First-principles data

Calculations on Sc4HfN4 in R-3m, No. 166 with r2SCAN yield a bulk modulus of 164 GPa.
With r2SCAN, we obtain for ScMn6Si6 in P6/mmm a bulk modulus of 164 GPa.
Calculations on chalcopyrite BeSnAs2 in I-42d with r2SCAN yield a bulk modulus of 68 GPa.
Calculations on Y2ZrZn3 in P-3m1, No. 164 with r2SCAN yield a bulk modulus of 76 GPa.
With r²SCAN+rVV10, we obtain for ordered Rb1.5K0.5AuAs in Pm, No. 6 a bulk modulus of 23 GPa.
Calculations on Ti2Bi in I4/mmm, No. 139 with r2SCAN yield a bulk modulus of 75 GPa.
With r2SCAN, we obtain for Zr2CoCu in P2_1/m, No. 11 a bulk modulus of 124 GPa.
Calculations on PbGeSi7C in Pm, No. 6 with PET-MAD-S 1.6 (machine-learned potential) yield a bulk modulus of 83 GPa.
Calculations on MgAlO(PO4) in P2_1/c, No. 14 with r2SCAN yield a bulk modulus of 90 GPa.
With r2SCAN, we obtain for Y4SiSe3 in I4/mmm, No. 139 a bulk modulus of 79 GPa.
With rev-vdW-DF2, we obtain for 2H-WSSe in P63mc a bulk modulus of 50 GPa.
With r2SCAN, we obtain for HfAuCuIn in F-43m, No. 216 a bulk modulus of 142 GPa.
With r²SCAN+U, we obtain for Cs2U3(HPO3)4(PO4)2 in C2/m, No. 12 a bulk modulus of 33 GPa.
Calculations on eta-Nb3Fe3N in Fd-3m with r2SCAN yield a bulk modulus of 217 GPa.
Calculations on YAgOSe in R-3m, No. 166 with MACE-MPA-0 (machine-learned potential) yield a bulk modulus of 75 GPa.
Calculations on Gd2Ge2O7 in P-1, No. 2 with r2SCAN yield a bulk modulus of 119 GPa.
In the lab, SiC (phase not stated) shows a bulk modulus of 227 GPa. Calculations on SiC in Cmc2_1, No. 36 with r2SCAN yield a bulk modulus of 197 GPa.
With r²SCAN+U+rVV10, we obtain for C4H20MnN4O18V6 in P-1, No. 2 a bulk modulus of 35 GPa.
With r2SCAN, we obtain for Zr2BiP in P6_3/mmc, No. 194 a bulk modulus of 113 GPa.
With r2SCAN, we obtain for ZnSc2S4 in Fd-3m a bulk modulus of 82 GPa.
With r2SCAN, we obtain for Mg4Se7O in R3, No. 146 a bulk modulus of 55 GPa.
With r2SCAN, we obtain for V5Mn4Ga in P4/mmm, No. 123 a bulk modulus of 96 GPa.
Calculations on SrAgAs in P6_3/mmc, No. 194 with r2SCAN yield a bulk modulus of 55 GPa.
Calculations on Sr4FeIrO8 in Cmmm, No. 65 with r2SCAN yield a bulk modulus of 128 GPa.
With r2SCAN, we obtain for Ti2Pd2AlSb in I-42d, No. 122 a bulk modulus of 131 GPa.
Calculations on CaCuBi in P63mc with SOGGA yield a bulk modulus of 56 GPa.
Calculations on Li2Zn3S4 in P-42m, No. 111 with r2SCAN yield a bulk modulus of 63 GPa.
With r2SCAN, we obtain for Li10B14O25Cl2 in F23, No. 196 a bulk modulus of 107 GPa.
Calculations on Nd5NiBi2 in Pbam, No. 55 with r2SCAN yield a bulk modulus of 52 GPa.
Calculations on MoAs2 in C2/m, No. 12 (started as C2) with r2SCAN yield a bulk modulus of 150 GPa.
With r2SCAN, we obtain for WMo2NiB3 in Cmcm a bulk modulus of 329 GPa.
Calculations on Ag8Au in I4/mmm, No. 139 with r2SCAN yield a bulk modulus of 109 GPa.